Calculated properties

* In₃Y₉N₂ (#164): DFT-r2SCAN conventional cell volume 340.9 Å³, number of atoms in the cell 14, volume per atom 24.35 Å³
* zincblende BeSe (#216): GFN1-xTB (tight binding) conventional cell volume 136.1 Å³, number of atoms in the cell 8
* Cd2LaSbO6 (R-3): DFT-PBEsol conventional cell volume (hexagonal axes) 421.2 Å³, number of atoms in the cell 30
* CdCa₄Ba (#123): PET-OMAD-S (machine-learned potential) conventional cell volume (Z = 1) 230.7 Å³